{"compound": "monoclinic La8IrPt2C", "space_group": "P2/m", "method": "r2SCAN", "convex hull distance ΔE_hull [meV/atom]": 84, "crystal binding energy relative to isolated atoms [eV per atom]": 5.40, "density of states at the Fermi energy [per eV per atom]": 0.96, "Sommerfeld constant without mass enhancement [mJ/(mol K²)]": 27.1, "crystallographic density D_x [g/cc]": 7.27, "formation enthalpy with spin-orbit coupling [eV per atom]": -0.593}
{"compound": "cubic Rh3SnH", "space_group": "Pm-3m", "method": "r2SCAN", "convex hull distance ΔE_hull [meV/atom]": 0.0, "crystal binding energy relative to isolated atoms [eV per atom]": 4.69, "density of states at the Fermi energy [per eV per atom]": 0.51, "Sommerfeld constant without mass enhancement [mJ/(mol K²)]": 6.00, "crystallographic density D_x [g/cc]": 11.39, "formation enthalpy with spin-orbit coupling [eV per atom]": -0.300}
{"compound": "monoclinic Fe3Mo5N8", "space_group": "C2/m", "method": "r2SCAN", "convex hull distance ΔE_hull [meV/atom]": 27, "crystal binding energy relative to isolated atoms [eV per atom]": 5.46, "density of states at the Fermi energy [per eV per atom]": 0.20, "Sommerfeld constant without mass enhancement [mJ/(mol K²)]": 7.5, "crystallographic density D_x [g/cc]": 8.04}
{"compound": "Sc3Zr3IrTe2", "space_group": "P-62m", "method": "r2SCAN", "convex hull distance ΔE_hull [meV/atom]": 80, "crystal binding energy relative to isolated atoms [eV per atom]": 5.33, "density of states at the Fermi energy [per eV per atom]": 0.94, "Sommerfeld constant without mass enhancement [mJ/(mol K²)]": 19.89, "crystallographic density D_x [g/cc]": 7.35, "formation enthalpy with spin-orbit coupling [eV per atom]": -0.791}
{"compound": "orthorhombic Ag3In", "space_group": "Pmmn", "method": "r2SCAN", "convex hull distance ΔE_hull [meV/atom]": 0.0, "crystal binding energy relative to isolated atoms [eV per atom]": 2.81, "density of states at the Fermi energy [per eV per atom]": 0.30, "Sommerfeld constant without mass enhancement [mJ/(mol K²)]": 2.88, "crystallographic density D_x [g/cc]": 9.93}
{"compound": "rhombohedral Pu7SeBr12", "space_group": "R-3", "method": "r2SCAN+U", "convex hull distance ΔE_hull [meV/atom]": 19, "density of states at the Fermi energy [per eV per atom]": 0.23, "Sommerfeld constant without mass enhancement [mJ/(mol K²)]": 11.0, "crystallographic density D_x [g/cc]": 6.45}
{"compound": "tetragonal La3YCo8P8", "space_group": "P4/mmm", "method": "r2SCAN", "convex hull distance ΔE_hull [meV/atom]": 0.0, "crystal binding energy relative to isolated atoms [eV per atom]": 5.06, "density of states at the Fermi energy [per eV per atom]": 0.50, "Sommerfeld constant without mass enhancement [mJ/(mol K²)]": 23.6, "crystallographic density D_x [g/cc]": 6.61}
{"compound": "monoclinic Sr3ZnGe3", "space_group": "C2/m", "method": "r2SCAN", "convex hull distance ΔE_hull [meV/atom]": 50, "crystal binding energy relative to isolated atoms [eV per atom]": 3.27, "density of states at the Fermi energy [per eV per atom]": 0.14, "Sommerfeld constant without mass enhancement [mJ/(mol K²)]": 2.38, "crystallographic density D_x [g/cc]": 4.94}
{"compound": "orthorhombic BaAu5Si2", "space_group": "Immm", "method": "r2SCAN", "convex hull distance ΔE_hull [meV/atom]": 76, "crystal binding energy relative to isolated atoms [eV per atom]": 3.93, "density of states at the Fermi energy [per eV per atom]": 0.30, "Sommerfeld constant without mass enhancement [mJ/(mol K²)]": 5.60, "crystallographic density D_x [g/cc]": 11.93, "formation enthalpy with spin-orbit coupling [eV per atom]": -0.376}
{"compound": "tetragonal Ba2InGa3Al4", "space_group": "P-4m2", "method": "r2SCAN", "convex hull distance ΔE_hull [meV/atom]": 25, "crystal binding energy relative to isolated atoms [eV per atom]": 3.34, "density of states at the Fermi energy [per eV per atom]": 0.21, "Sommerfeld constant without mass enhancement [mJ/(mol K²)]": 4.9, "crystallographic density D_x [g/cc]": 4.97}
{"compound": "tetragonal Rh2PtIn", "space_group": "I-4m2", "method": "r2SCAN", "convex hull distance ΔE_hull [meV/atom]": 52, "crystal binding energy relative to isolated atoms [eV per atom]": 5.02, "density of states at the Fermi energy [per eV per atom]": 0.73, "Sommerfeld constant without mass enhancement [mJ/(mol K²)]": 6.88, "crystallographic density D_x [g/cc]": 13.78, "formation enthalpy with spin-orbit coupling [eV per atom]": -0.268}
{"compound": "trigonal Ti10GeSb6", "space_group": "P-31m", "method": "r2SCAN", "convex hull distance ΔE_hull [meV/atom]": 0.0, "crystal binding energy relative to isolated atoms [eV per atom]": 4.50, "density of states at the Fermi energy [per eV per atom]": 0.69, "Sommerfeld constant without mass enhancement [mJ/(mol K²)]": 27.7, "crystallographic density D_x [g/cc]": 6.83, "formation enthalpy with spin-orbit coupling [eV per atom]": -0.621}